First-principles data

r2SCAN meta-GGA run on Mg2Pd3Sn in R-3m, No. 166 finished: hull distance = 150 meV/atom, cohesive energy = 3.71 eV atom⁻¹, DOS at EF = 0.20 per eV per atom, unrenormalised electronic heat capacity coefficient = 2.82 mJ/(mol K²), ρ_calc = 7.44 g/cm³, ΔEf with SOC = -0.542 eV atom⁻¹
PBEsol+DMFT run on Pd2Ni4ZnCd5 in I4/mmm, No. 139, at 6 GPa finished: Sommerfeld constant = 16.97 mJ/(mol K²)
r²SCAN+rVV10 run on Mn2PS6 in P-31m, No. 162 finished: Cv (T = 50 K) = 21.6 J/(mol K), Cv (T = 100 K) = 81.0 J/(mol K), Cv (T = 200 K) = 163.8 J/(mol K), Cv (T = 298 K) = 193.5 J/(mol K), Cv (T = 600 K) = 216.0 J/(mol K), Cv (T = 1000 K) = 221.4 J/(mol K)
r2SCAN meta-GGA run on DyNiSi2 in Cmcm, No. 63 finished: hull distance = 0.0 meV/atom, DOS at EF = 0.34 per eV per atom, unrenormalised electronic heat capacity coefficient = 3.20 mJ/(mol K²), ρ_calc = 7.19 g/cm³
PBEsol+DMFT run on VNi7 in Fm-3m, +2% biaxial strain in the (001) plane finished: Sommerfeld constant = 51.496 mJ/(mol K²)
r2SCAN meta-GGA run on CaPd2In4 in Pnma, No. 62 finished: hull distance = 28 meV/atom, cohesive energy = 3.43 eV atom⁻¹, DOS at EF = 0.40 per eV per atom, unrenormalised electronic heat capacity coefficient = 6.65 mJ/(mol K²), ρ_calc = 7.78 g/cm³
r²SCAN, harmonic run on TiNi8Ga3 in Pmma, No. 51 finished: r2SCAN phonon entropy Sph(298 K) = 343 J/(mol K), highest optical phonon frequency at the Gamma point calculated with r2SCAN without LO/TO splitting = 295 cm⁻¹, largest-magnitude imaginary frequency in the r2SCAN phonon spectrum (shown as negative, 0 if none) = 0 cm⁻¹, lowest zone-centre optical mode frequency calculated with r2SCAN (negative if imaginary) = 101 cm⁻¹, first moment of the normalized r2SCAN phonon density of states = 195 cm⁻¹, zero-point energy (ZPE) calculated with r2SCAN = 36.3 meV/atom
r2SCAN meta-GGA run on Mn3Ni in I4/mmm finished: hull distance = 43 meV/atom, cohesive energy = 3.69 eV atom⁻¹, DOS at EF = 0.59 per eV per atom, unrenormalised electronic heat capacity coefficient = 5.52 mJ/(mol K²), ρ_calc = 6.95 g/cm³
r2SCAN meta-GGA run on Y2Rh5Zn5 in Pmmm finished: hull distance = 38 meV/atom, cohesive energy = 4.13 eV atom⁻¹, DOS at EF = 0.53 per eV per atom, unrenormalised electronic heat capacity coefficient = 15.1 mJ/(mol K²), ρ_calc = 8.56 g/cm³
r2SCAN meta-GGA run on CrPd4PtP in P4/mmm, No. 123 finished: hull distance = 31 meV/atom, cohesive energy = 4.55 eV atom⁻¹, DOS at EF = 0.43 per eV per atom, unrenormalised electronic heat capacity coefficient = 7.14 mJ/(mol K²), ρ_calc = 11.2 g/cm³, ΔEf with SOC = -0.400 eV atom⁻¹
r²SCAN+rVV10 run on MnNbTe2 in Cmce, No. 64 finished: hull distance = 90 meV/atom, cohesive energy = 4.26 eV atom⁻¹, DOS at EF = 0.25 per eV per atom, unrenormalised electronic heat capacity coefficient = 2.36 mJ/(mol K²), ρ_calc = 6.77 g/cm³, ΔEf with SOC = -0.443 eV atom⁻¹
r²SCAN+rVV10 run on Ca12Bi4N3S in Im-3m, No. 229 finished: hull distance = 36 meV/atom, cohesive energy = 4.01 eV atom⁻¹, DOS at EF = 0.15 per eV per atom, unrenormalised electronic heat capacity coefficient = 7.2 mJ/(mol K²), ρ_calc = 4.70 g/cm³, ΔEf with SOC = -1.276 eV atom⁻¹
PET-OMAD-S (machine-learned potential) run on CuAl3As2Se2 in P-4m2, No. 115 finished: min. optical phonon freq. at Γ (imag. as negative) = 59.30 cm⁻¹, coefficient of linear expansion at room temperature averaged over the three principal axes = 6.098 ppm/K, thermodynamic Grüneisen parameter γth at room temperature = 0.737, molar heat capacity at constant pressure and 300 K = 181.44 J/(mol K), S(298.15 K) = 248.96 J/(mol K)
r2SCAN meta-GGA run on Pt2In2O7 in Fd-3m, No. 227 finished: Cv (T = 50 K) = 29 J/(mol K), Cv (T = 100 K) = 79 J/(mol K), Cv (T = 200 K) = 155 J/(mol K), Cv (T = 298 K) = 201 J/(mol K), Cv (T = 600 K) = 251 J/(mol K), Cv (T = 1000 K) = 265 J/(mol K)
r2SCAN meta-GGA run on Y2Pd3CuSi4 in P-4m2, No. 115 finished: hull distance = 61 meV/atom, cohesive energy = 5.14 eV atom⁻¹, DOS at EF = 0.32 per eV per atom, unrenormalised electronic heat capacity coefficient = 7.5 mJ/(mol K²), ρ_calc = 6.65 g/cm³
r2SCAN meta-GGA run on Sc2HfRu3Ge3 in Amm2, No. 38 finished: hull distance = 0.0 meV/atom, cohesive energy = 5.83 eV atom⁻¹, DOS at EF = 0.37 per eV per atom, unrenormalised electronic heat capacity coefficient = 7.83 mJ/(mol K²), ρ_calc = 9.01 g/cm³, ΔEf with SOC = -0.838 eV atom⁻¹